First-principles data

* SrAlSiN3 in P21, no. 4: HSE06 hybrid DFT M_tot 0.00 μB per formula unit
* Sr2GeI2 in C2/m, no. 12: r2SCAN meta-GGA total spin moment 0.00 μB per formula unit
* CrMoPt8 in P4/m, no. 83: r2SCAN meta-GGA (remark: another spin order may be lower) magnetic moment 2.05 μB/formula unit
* Sr4Co6O13 in Fmm2: PBE+U magnetic moment 0.00 μB/formula unit
* CoSi3 in Im-3, no. 204: r2SCAN meta-GGA total magnetic moment 0.34 μB per formula unit
* TiCo3Si2 in P6/mmm, no. 191: DFT (PBE) magnetic moment 0.00 μB per formula unit
* FePtNi2 in Pmma, no. 51: revPBE (remark: another spin order may be lower) magnetic moment 4.88 μB/formula unit
* Ba2Sn2Bi in P4/mbm, no. 127: r2SCAN+rVV10 total spin moment 0.00 μB/formula unit
* Li3Lu2Te4 in R-3m, no. 166: r2SCAN+rVV10 magnetic moment 0.00 μB per formula unit
* Ca3Zn2O5 in P21/m, no. 11: r2SCAN meta-GGA magnetic moment 0.00 μB/formula unit
* Cs3As5O9 in P31m, no. 157: r2SCAN+rVV10 net moment 0.00 μB/formula unit
* MgHg3S4 in I-42m, no. 121: r2SCAN meta-GGA net magnetic moment 0.00 μB/formula unit
* Hf2TiCrN4 in P2/m, no. 10: DFT (PBEsol) (remark: another spin order may be lower) total spin moment 1.00 μB/formula unit
* Ta2Te in P4/nmm, no. 129: r2SCAN meta-GGA magnetic moment per formula unit 0.00 μB
* NdTaO4 in Pbca, no. 61: r2SCAN meta-GGA (remark: 4f moments left out) total magnetic moment 0.00 μB/formula unit
* TaReS3Te in P3m1, no. 156: optB86b-vdW M_tot 0.01 μB per formula unit